Calculated properties

Q: What does r2SCAN meta-GGA give for the point defect Be<sub>i</sub> in GaNiLa<sub>2</sub> (#11)?
A: The change in total cell magnetisation on addition of one beryllium atom is 0.00 Bohr magnetons.